Calculated properties

Compound	Space group	System	Theory	Result
Ni<sub>2</sub>Al<sub>3</sub>	I4/mmm	-1.2% uniaxial strain along [100]	AM05	density of states within about 0.2 eV of the Fermi energy 0.266 states/eV per atom
Ba<sub>4</sub>Hf<sub>3</sub>O<sub>10</sub>	I4/mmm	holes in the valence band	HSE06 + spin-orbit coupling	maximum power factor per unit relaxation time (PF/τ) at 300 K 25 ×10¹⁰ W/(m K² s); maximum power factor per unit relaxation time (PF/τ) at 600 K 37 ×10¹⁰ W/(m K² s); maximum power factor per unit relaxation time (PF/τ) at 900 K 43 ×10¹⁰ W/(m K² s)
MnFe6Ga	P-6m2	-	r²SCAN	occupation n_4p per Ga atom 2.9; gallium 4p band centre (filled states only, Fermi level at zero) -3.78 eV
CeIr<sub>3</sub>Si<sub>2</sub>	Imma	-	r²SCAN	net magnetic moment μ 0.14 Bohr magnetons per atom
LaAuTe<sub>2</sub>	Pnnm	-	GW (G0W0 from r2SCAN)	calculated lowest direct band-gap energy E<sub>dir</sub> 2.048 eV
sodium orthosilicate	P-1	-	r²SCAN	electric field gradient V<sub>zz</sub> at Si -0.96 ×10²¹ V/m²; asymmetry parameter η of the Si EFG tensor 0.46
Sc2ZrRu3	P-3m1	-	r²SCAN	mean atoms-in-molecules (AIM) basin volume for Sc 10.0 Å3; mean atoms-in-molecules (AIM) basin volume for Zr 13.1 Å3; mean atoms-in-molecules (AIM) basin volume for Ru 22.2 Å3
ScVO2Cl2	Pmm2	-	r2SCAN+U+rVV10	electron band mass 3.50 m0